Computed values

Within r2SCAN, orthorhombic Co$_5$Ni$_3$ in #65 is found to have a volume-specific absorption cross-section σ$_{abs}$/V of a small sphere in H₂O (400–700 nm) of 12 μm²/μm³ and a volume-specific absorption cross-section σ$_{abs}$/V of a small sphere in H₂O (700–1350 nm) of 3.7 μm²/μm³. Within BLYP, a neutral Ba vacancy in BaIr2B2 in I4/mmm (25-atom cell) is found to have a density of states within about 0.4 eV of the Fermi energy of 0.302 states/eV per atom. olivine manganese orthogermanate was studied in r2SCAN+U, where its CBM effective mass equals 0.38 m_e. hexagonal Ba$_2$Au$_2$SnAs in #187 was studied in r2SCAN, where its density of states within about 0.2 eV of the Fermi energy equals 0.498 states/eV per atom, its ħω_p (directional average) equals 3.057 eV, its free-carrier plasma energy in the ab plane equals 3.724 eV, its c-axis Drude plasma frequency equals 0.550 eV, its orientation-averaged ρλ product equals 31.79 10⁻¹⁶ Ω m² and its (ρλ)_ab equals 22.15 10⁻¹⁶ Ω m². Within r2SCAN, rhombohedral SrLaAsS in #160 (+3.6% [11-20]/[0001] shear strain) is found to have a lowest zone-center optical phonon frequency (negative if imaginary) of 90.47 cm^-1, an average ε$_∞$ of 7.529 and a mean long-wavelength refractive index of 2.744. Within r2SCAN+rVV10, Ba3TiBi3 in Cmce is found to have a N(E$_F$) including spin-orbit coupling of 0.39 per eV per atom. cubic CsKTlBi in #216 was studied in r2SCAN+rVV10, where its CBM effective mass equals 0.28 m_e. monoclinic LaVI$_5$O$_{16}$ in #14 was studied in revPBE+D3, where its formation energy equals -0.9 eV/atom.